DFT results

Q: What does vdW-DF3-opt2 give for a (110)-oriented Pd2Au3CuSn6 surface in C2/m, no. 12 (12.3-Å-thick slab)?
A: The density of states within about 0.2 eV of the Fermi level is 0.463 states/eV per atom.

Q: What does r²SCAN give for HfTiMoCu in P4mm?
A: The density of states within about 0.2 eV of the Fermi level is 0.879 states/eV per atom, the mean Fermi velocity is 3.658 10⁵ m/s, the Drude plasma energy (mean over directions) is 4.709 eV, the Drude plasma energy (in the basal plane) is 4.807 eV, the Drude plasma energy (along c) is 4.506 eV and the resistivity times mean free path, ρλ (mean over directions) is 9.344 10⁻¹⁶ Ω m².

Q: What does vdW-DF-C09 give for Ba2Rh2Zn in R-3m, no. 166?
A: The density of states within about 0.2 eV of the Fermi level is 0.937 states/eV per atom.

Task: estimate the rev-vdW-DF2 result for Ti6In2N in Fm-3m, no. 225.
Answer: density of states within about 0.2 eV of the Fermi level 1.476 states/eV per atom

Q: What does GGA-PBEsol give for CaPdAs in P-6m2, no. 187?
A: The density of states within about 0.2 eV of the Fermi level is 0.448 states/eV per atom, the mean Fermi velocity is 6.168 10⁵ m/s, the Drude plasma energy (mean over directions) is 5.136 eV, the Drude plasma energy (in the basal plane) is 5.655 eV, the Drude plasma energy (along c) is 3.892 eV and the resistivity times mean free path, ρλ (mean over directions) is 13.37 10⁻¹⁶ Ω m².

Q: What does r²SCAN give for a (010)-oriented V5Cu surface in Cmmm, no. 65 (6.0-Å-thick slab)?
A: The density of states within about 0.2 eV of the Fermi level is 1.840 states/eV per atom.

Task: estimate the GGA-PBEsol result for TaNb2Mo3 in P2/m, no. 10.
Answer: density of states within about 0.2 eV of the Fermi level 0.628 states/eV per atom

Q: What does GGA-PBEsol give for LaPb in Pm-3m, no. 221?
A: The density of states within about 0.2 eV of the Fermi level is 1.430 states/eV per atom and the mean Fermi velocity is 3.819 10⁵ m/s.

Q: What does GGA-PBEsol give for Sc2CuAl3 in Cm, no. 8 (fixed Y2CuAl3 cell)?
A: The density of states within about 0.2 eV of the Fermi level is 0.734 states/eV per atom, the Drude plasma energy (mean over directions) is 3.494 eV and the resistivity times mean free path, ρλ (mean over directions) is 14.28 10⁻¹⁶ Ω m².

Task: estimate the HSE result for LaTiPd2Zn in I-4m2, no. 119.
Answer: density of states within about 0.2 eV of the Fermi level 0.787 states/eV per atom

Task: estimate the HSE result for AlB2 in P6/mmm, no. 191 (under uniaxial strain of -1% in the [0001] direction).
Answer: density of states within about 0.2 eV of the Fermi level 0.105 states/eV per atom, energy relative to the unstrained cell 1.340 meV/atom and uniaxial stress, positive in tension -4.653 GPa

Q: What does HISS give for NiAs-type PtSn in P63/mmc?
A: The density of states within about 0.2 eV of the Fermi level is 0.280 states/eV per atom and the mean Fermi velocity is 13.00 10⁵ m/s.

Q: What does r2SCAN+SOC give for Zr2WSi2 in P4/mbm?
A: The density of states within about 0.2 eV of the Fermi level is 0.272 states/eV per atom.

Task: estimate the GGA-PBEsol result for Nb2SiC in P63/mmc, no. 194 (under biaxial strain of +2% in the (0001) plane).
Answer: density of states within about 0.2 eV of the Fermi level 0.339 states/eV per atom, energy relative to the unstrained cell 8.644 meV/atom and mean in-plane stress, positive in tension 5.128 GPa

Task: estimate the SG4 result for a (110)-oriented CaAuAgIn surface in F-43m, no. 216 (4.9-Å-thick slab).
Answer: density of states within about 0.2 eV of the Fermi level 0.558 states/eV per atom

Task: estimate the PBEsol+SOC result for CoNi7Si2 in I4/mmm (remark: not the ground state; doubtful).
Answer: density of states within about 0.2 eV of the Fermi level 0.878 states/eV per atom

Task: estimate the HSE result for GdSn in Pm-3m.
Answer: density of states within about 0.2 eV of the Fermi level 0.984 states/eV per atom, spin polarisation near the Fermi level 56.16 % and largest spin moment on one atom 7.371 μB

Task: estimate the r2SCAN+D3(BJ)-ATM result for a (100)-oriented Ca6AuAg surface in I4/mmm, no. 139 (13.0-Å-thick slab).
Answer: density of states within about 0.2 eV of the Fermi level 0.873 states/eV per atom

Q: What does AM05 give for Ni3FeAl4 in P4/mmm?
A: The density of states within about 0.2 eV of the Fermi level is 0.604 states/eV per atom.

Task: estimate the WC result for TiAu4 in I4/m (-1.5% uniaxial strain along [100]).
Answer: density of states within about 0.2 eV of the Fermi level 0.711 states/eV per atom

Q: What does LDA give for Pd3In in Pm-3m?
A: The density of states within about 0.2 eV of the Fermi level is 0.852 states/eV per atom and the mean Fermi velocity is 3.410 10⁵ m/s.

Q: What does r2SCAN+rVV10 give for a (100)-oriented BaPdGeSi2 surface in I4mm, no. 107 (8.8-Å-thick slab) (remark: doubtful)?
A: The density of states within about 0.2 eV of the Fermi level is 0.366 states/eV per atom.

Q: What does revTPSS give for SrLuSb in I4/mmm, no. 139?
A: The density of states within about 0.2 eV of the Fermi level is 1.075 states/eV per atom.

Q: What does LDA (VWN) give for NbS in P-6m2, no. 187 (under uniaxial strain of +0.75% in the [1-100] direction)?
A: The density of states within about 0.2 eV of the Fermi level is 0.630 states/eV per atom and the mean Fermi velocity is 5.573 10⁵ m/s.